Calculated properties

compound	space group	functional	net moment [μB/formula unit]
IrSn	P213	GGA-PBE	0.00
copper cadmium palladium oxide CuCdPdO₄	Imma, #74	r2SCAN meta-GGA	0.00
cadmium aluminum bismuth telluride CdAlBiTe	R3m, #160	r2SCAN meta-GGA	0.00
Ca2GaPN4	I-4	r2SCAN meta-GGA	0.00